When BaEr2PdO5 (Immm) is calculated with r2SCAN meta-GGA, the net magnetic moment is 0.7 μB/atom. When a Ru substitutional on W in tungsten difluoride dioxide (WO2F2) (Pmc21, No. 26) is calculated with r2SCAN+rVV10, against HSE06's band edges, the defect's donor level, below the conduction-band bottom is 2.47 eV and the defect's acceptor level, above the valence-band top is 2.13 eV. We ran r2SCAN meta-GGA on In2HfTeO8 (Cmmm, No. 65) and found that its electron Frohlich coupling is 1.86, its electron polaron binding is 103 meV, its electron polaron mass is 0.49 m_e and its mean longitudinal polar phonon is 54 meV. We ran r2SCAN+rVV10 on C17H16N4O2 (P-1, No. 2) and found that its mean Bader charge (C) is 0.34 e, its mean Bader charge (H) is 0.11 e, its mean Bader charge (O) is -1.16 e and its mean Bader charge (N) is -1.30 e. We ran r2SCAN+rVV10 on V2SiTe4 (P21/c) and found that its exfoliation energy is 21.0 meV/Å², its exfoliation energy is 71 meV/atom and its layer ionisation energy is 4.94 eV. When FePtCu2 (I4/mmm, No. 139) is calculated with r2SCAN meta-GGA, the magnetisation is 0.81 T and the spin polarisation at Fermi level is -28 %. We ran r2SCAN+rVV10 on a monoclinic TaAs2 (10-1)/cubic PbSe (100) stack (remark: this method failed a lab check: work of separation) and found that its work of separation is 0.51 J/m². When Ag2Ge3Br8 (C2/m, No. 12) is calculated with r2SCAN+rVV10, the formation energy is -0.5 eV/atom. When V4Co2C (Fd-3m) is calculated with r2SCAN + spin-orbit coupling, the orbital moments (spins along a, Co) is 0.056 μB. We ran r2SCAN meta-GGA on La4Mg (R-3m, No. 166) and found that its resistivity times mean free path along worst axis is 16.6 ×10⁻¹⁶ Ω m². We ran GGA-PBEsol on Hf2IrPtCu2Al2 (P-4m2) and found that its phonon-limited resistivity at 300 K is 95 μΩ cm. We ran r2SCAN meta-GGA on lithium gadolinium borate (Li6Gd(BO3)3) (P21/c, No. 14) (at 300 kelvin) and found that its frequency below which heat is carried in 100 nm grains (50%) is 56 cm-1 and its frequency below which heat is carried in 100 nm grains (90%) is 151 cm-1. When ZrCuAl (Imma, No. 74) is calculated with r2SCAN meta-GGA, the field gradient Vzz (Zr) is -0.39 ×10²¹ V/m², the field gradient's asymmetry (Zr) is 0.90, the quadrupole coupling size (Zr) is 1.65 MHz, the highest NQR line (Zr) is 0.443 MHz, the field gradient Vzz (Cu) is 2.50 ×10²¹ V/m² and the field gradient's asymmetry (Cu) is 0.60. We ran r2SCAN meta-GGA on Mg3Au2Sn (P4/mmm, No. 123) and found that its mean Bader charge (Mg) is 1.59 e, its mean Bader charge (Au) is -1.81 e and its mean Bader charge (Sn) is -1.14 e. When Na2GeIrO6 (P21/c, No. 14) is calculated with r2SCAN meta-GGA, the density is 6.60 g/cm³, the energy above competing phases is 88 meV/atom and the cohesive energy is 4.39 eV/atom. We ran r2SCAN meta-GGA on Ca5Ag4Ge (P4/mmm) (remark: metallic, and in good metals electrons carry most of the heat) and found that its bulk over shear modulus is 2.12, its longitudinal sound speed is 3.81 km/s, its transverse sound speed is 2.05 km/s, its mean sound speed is 2.29 km/s, its Debye temperature is 234 K and its minimum lattice thermal conductivity is 0.52 W/(m K). When Mg2TaWO6 (R3) is calculated with r2SCAN+U, the electrons per atom (filled shells, Ta 5d) is 2.4, the band centre from the valence band top (filled shells, Ta 5d) is -5.80 eV, the electrons per atom (filled shells, W 5d) is 4.0, the band centre from the valence band top (filled shells, W 5d) is -2.66 eV, the electrons per atom (filled shells, O 2p) is 5.1 and the band centre from the valence band top (filled shells, O 2p) is -4.36 eV. We ran r2SCAN+rVV10 on La4SbTeS2 (Imma, No. 74) and found that its mean Bader charge (La) is 1.54 e, its mean Bader charge (Sb) is -1.66 e, its mean Bader charge (Te) is -1.37 e and its mean Bader charge (S) is -1.57 e. When CaPdGa2Ge (I4mm, No. 107) is calculated with r2SCAN meta-GGA, the volume is 19 Å³/atom. We ran r2SCAN meta-GGA on Ba5Eu (Cmmm) and found that its plasma frequency is 1.68 eV, its rms Fermi velocity is 2.95 ×10⁵ m/s, its resistivity times mean free path is 56.2 ×10⁻¹⁶ Ω m², its lowest plasma frequency is 1.27 eV, its highest plasma frequency is 2.00 eV and its resistivity times mean free path along best axis is 38.4 ×10⁻¹⁶ Ω m². We ran r2SCAN meta-GGA on the YSi–Si (110) interface, with segregated As and found that its interface energy is 0.674 J/m². We ran r2SCAN with HSE06 band edges on a Mg substitutional on Li in α-lithium oxide (growth conditions giving the lowest defect formation energy) (remark: further charges may be stable) and found that its formation energy with Fermi level in mid gap is 0.28 eV. When Zn on In's site next to interstitial H in zinc-blende InP (F-43m) is calculated with HSE06 hybrid DFT, the binding energy (positive if they attract) (Fermi level at the valence band's top) is 0.87 eV, the binding energy (positive if they attract) (Fermi level at mid-gap) is 0.87 eV, the binding energy (positive if they attract) (Fermi level at the conduction band's bottom) is 0.82 eV and the binding energy (positive if they attract) (between neutral defects) is 2.22 eV. We ran PBEsol+DMFT on titanium monoboride (TiB) (Pnma, No. 62) and found that its largest lasting moment of a d shell in the paramagnet is 0.078 μB, its largest instantaneous moment of a d shell is 1.575 μB and its mass enhancement of the quasiparticles is 1.143.